DFT results

* Li$_{4}$UO$_{5}$ [#87], substitutional Ce on the Li site: r2SCAN with HSE06 band edges (remark: further charges may be stable) (3+/2+) thermodynamic transition level above the valence band edge 2.00 eV, (3+/2+) thermodynamic transition level below the conduction band edge 2.04 eV
* TlLaGeSe$_{4}$ [#61], vacancy on the Se sublattice, site 8c at 0.09 0.66 0.7: HSE06 hybrid DFT (remark: further charges may be stable) (2+/0) thermodynamic transition level above the valence band edge 0.57 eV, (2+/0) thermodynamic transition level below the conduction band edge 1.42 eV
* SrMgP3O2N5 [P21/c], Li on Sr's site: DD-RSH-CAM (remark: further charges may be stable) (0/−) thermodynamic transition level above the valence band edge 1.38 eV, (0/−) thermodynamic transition level below the conduction band edge 5.57 eV
* Sr2GeO4 [Pna21], Cl on O's site, site 4a at 0.14 0.33 0.61: DD-RSH-CAM (+/−) thermodynamic transition level above the valence band edge 5.68 eV, (+/−) thermodynamic transition level below the conduction band edge 1.71 eV
* PtSnTe [#29], substitutional I on the Te site: r2SCAN with HSE06 band edges (remark: further charges may be stable) (+/0) thermodynamic transition level above the valence band edge 0.16 eV, (+/0) thermodynamic transition level below the conduction band edge 0.01 eV
* β-Ca2SiO4 [P21/c], interstitial O: r2SCAN with HSE06 band edges (remark: further charges may be stable) (0/−) thermodynamic transition level above the valence band edge 2.85 eV, (0/−) thermodynamic transition level below the conduction band edge 3.79 eV, (−/2−) thermodynamic transition level above the valence band edge 3.06 eV, (−/2−) thermodynamic transition level below the conduction band edge 3.58 eV
* CaHAsO$_{4}$·H$_{2}$O [#60], vacancy on the O sublattice, site 8d at 0.11 0.01 0.66: r2SCAN+rVV10 with HSE06 band edges (remark: further charges may be stable) (2+/0) thermodynamic transition level above the valence band edge 3.23 eV, (2+/0) thermodynamic transition level below the conduction band edge 3.04 eV
* K$_{2}$Ag$_{4}$S$_{3}$ [#12], interstitial H atom: HSE06 hybrid DFT (remark: further charges may be stable) (+/−) thermodynamic transition level above the valence band edge 0.85 eV, (+/−) thermodynamic transition level below the conduction band edge 0.03 eV
* Si2N2O [Cmc21], Si vacancy: PBE0 (remark: the host may rearrange around v_Si(-2); v_Si(-3) may not be converged; v_Si can rearrange into a lower defect) (2−/3−) thermodynamic transition level above the valence band edge 4.19 eV
* monoclinic HfO2 [P21/c], Al on Hf's site next to Al on Hf's site: PBE0 (0/2−) thermodynamic transition level above the valence band edge 2.16 eV
* Ca$_{3}$Al$_{2}$As$_{4}$ [#15], Ca-on-Al antisite: r2SCAN with HSE06 band edges (0/−) thermodynamic transition level above the valence band edge 0.01 eV, (0/−) thermodynamic transition level below the conduction band edge 1.72 eV
* La$_{3}$AgSiSe$_{7}$ [#173], vacancy on the Ag sublattice: HSE06 hybrid DFT (+/0) thermodynamic transition level above the valence band edge 0.24 eV, (+/0) thermodynamic transition level below the conduction band edge 2.12 eV, (0/−) thermodynamic transition level above the valence band edge 0.50 eV, (0/−) thermodynamic transition level below the conduction band edge 1.86 eV
* Li$_{8}$PbO$_{6}$ [#148], interstitial O: HSE06 hybrid DFT (+/0) thermodynamic transition level above the valence band edge 0.89 eV, (+/0) thermodynamic transition level below the conduction band edge 3.20 eV, (0/2−) thermodynamic transition level above the valence band edge 3.21 eV, (0/2−) thermodynamic transition level below the conduction band edge 0.87 eV
* Ba$_{2}$TiSi$_{2}$O$_{8}$ [#100], interstitial O: HSE06 hybrid DFT (2+/0) thermodynamic transition level above the valence band edge 1.58 eV, (2+/0) thermodynamic transition level below the conduction band edge 4.27 eV, (0/2−) thermodynamic transition level above the valence band edge 3.45 eV, (0/2−) thermodynamic transition level below the conduction band edge 2.40 eV
* Cu$_{2}$HgGeSe$_{2}$S$_{2}$ [#5], substitutional La on the Hg site: r2SCAN with HSE06 band edges (+/0) thermodynamic transition level above the valence band edge 0.75 eV, (+/0) thermodynamic transition level below the conduction band edge 0.01 eV
* beta-Si$_{3}$N$_{4}$, substitutional C on the N site: PBE0 (+/0) thermodynamic transition level above the valence band edge 1.50 eV, (0/−) thermodynamic transition level above the valence band edge 2.44 eV
* AgGa$_{3}$As$_{2}$Se$_{2}$ [#115], substitutional C on the As site: HSE06 hybrid DFT (0/−) thermodynamic transition level above the valence band edge 0.05 eV, (0/−) thermodynamic transition level below the conduction band edge 0.89 eV
* MgZn$_{3}$S$_{4}$ [#121], substitutional F on the S site: r2SCAN with HSE06 band edges (remark: further charges may be stable) (+/−) thermodynamic transition level above the valence band edge 2.74 eV, (+/−) thermodynamic transition level below the conduction band edge 0.88 eV
* 4H-SiC, defect pair of substitutional N on the C site and substitutional Ti on the Si site: r2SCAN meta-GGA (+/0) thermodynamic transition level above the valence band edge 1.98 eV
* SrGa2As2 [P2/m], S on As's site, site 2n at 0.24 0.5 0.02: DD-RSH-CAM (+/0) thermodynamic transition level above the valence band edge 0.88 eV, (+/0) thermodynamic transition level below the conduction band edge 0.00 eV
* TlCd(NO$_{2}$)$_{3}$ [#146], interstitial O: r2SCAN with HSE06 band edges (+/0) thermodynamic transition level above the valence band edge 0.20 eV, (+/0) thermodynamic transition level below the conduction band edge 3.66 eV, (0/−) thermodynamic transition level above the valence band edge 1.24 eV, (0/−) thermodynamic transition level below the conduction band edge 2.62 eV, (−/2−) thermodynamic transition level above the valence band edge 3.25 eV, (−/2−) thermodynamic transition level below the conduction band edge 0.60 eV
* Mg$_{3}$ZnSe$_{4}$ [#215], vacancy on the Se sublattice: r2SCAN+rVV10 with HSE06 band edges (remark: further charges may be stable) (2+/0) thermodynamic transition level above the valence band edge 1.77 eV, (2+/0) thermodynamic transition level below the conduction band edge 1.48 eV, (0/−) thermodynamic transition level above the valence band edge 3.17 eV, (0/−) thermodynamic transition level below the conduction band edge 0.07 eV
* GaAs, substitutional Be on the Ga site: DD-RSH-CAM (0/−) thermodynamic transition level above the valence band edge 0.03 eV, (0/−) thermodynamic transition level below the conduction band edge 1.50 eV; vs measured: GaAs (zincblende, F-43m): defect level above the valence band = 0.028 eV (for Be, acceptor, Ga site), defect level above the valence band = 0.028 eV (for Be, acceptor)
* hafnon (HfSiO$_{4}$), defect pair of substitutional B on the Si site and substitutional Ti on the Hf site: r2SCAN meta-GGA (remark: the host may rearrange around B_Si–Ti_Hf(+1); the host may rearrange around B_Si–Ti_Hf(+2)) (2+/+) thermodynamic transition level above the valence band edge -0.37 eV
* MgO, interstitial H atom: r2SCAN with HSE06 band edges (+/−) thermodynamic transition level above the valence band edge 4.83 eV, (+/−) thermodynamic transition level below the conduction band edge 1.71 eV
* Mg$_{3}$Nb$_{2}$O$_{8}$ [#64], interstitial O: r2SCAN with HSE06 band edges (−/2−) thermodynamic transition level above the valence band edge 3.20 eV, (−/2−) thermodynamic transition level below the conduction band edge 2.91 eV
* Ag$_{2}$VO$_{2}$(AsO$_{4}$) [#2], substitutional Mo on the vanadium site: DD-RSH-CAM (remark: further charges may be stable) (+/0) thermodynamic transition level above the valence band edge 1.76 eV, (+/0) thermodynamic transition level below the conduction band edge 2.47 eV
* tungstenite (WS$_{2}$) [#194], interstitial Co atom: r2SCAN+rVV10 with HSE06 band edges (+/0) thermodynamic transition level above the valence band edge 0.58 eV, (+/0) thermodynamic transition level below the conduction band edge 0.99 eV, (0/−) thermodynamic transition level above the valence band edge 0.89 eV, (0/−) thermodynamic transition level below the conduction band edge 0.69 eV
* orthorhombic BeSiN2 [Pna21], Si on N's site, site 4a at 0.08 0.62 0.37: HSE06 hybrid DFT (remark: further charges may be stable) (3+/2+) thermodynamic transition level above the valence band edge 1.76 eV, (3+/2+) thermodynamic transition level below the conduction band edge 4.74 eV, (2+/+) thermodynamic transition level above the valence band edge 2.13 eV, (2+/+) thermodynamic transition level below the conduction band edge 4.38 eV, (+/0) thermodynamic transition level above the valence band edge 2.69 eV, (+/0) thermodynamic transition level below the conduction band edge 3.81 eV
* CuPt-ordered Ga$_{2}$AsP, substitutional Si on the Ga site, site 3a at 0 0 0: HSE06 hybrid DFT (+/0) thermodynamic transition level above the valence band edge 1.84 eV, (+/0) thermodynamic transition level below the conduction band edge 0.01 eV
* InAlN2 [Pmc21], interstitial N: HSE06 hybrid DFT (2+/+) thermodynamic transition level above the valence band edge 0.54 eV, (2+/+) thermodynamic transition level below the conduction band edge 1.96 eV, (+/0) thermodynamic transition level above the valence band edge 1.79 eV, (+/0) thermodynamic transition level below the conduction band edge 0.72 eV, (0/−) thermodynamic transition level above the valence band edge 2.42 eV, (0/−) thermodynamic transition level below the conduction band edge 0.09 eV
* amorphous LaAlO (atomic ratio La:Al:O = 20:20:60), interstitial C atom, mean over sites: HSE06 hybrid DFT (remark: this method failed its lab check; a learned potential made the glass) (3−/4−) thermodynamic transition level above the valence band edge 3.81 eV, (3−/4−) thermodynamic transition level below the conduction band edge 1.45 eV, (4+/2+) thermodynamic transition level above the valence band edge 2.57 eV, (4+/2+) thermodynamic transition level below the conduction band edge 2.69 eV, (2+/0) thermodynamic transition level above the valence band edge 3.62 eV, (2+/0) thermodynamic transition level below the conduction band edge 1.65 eV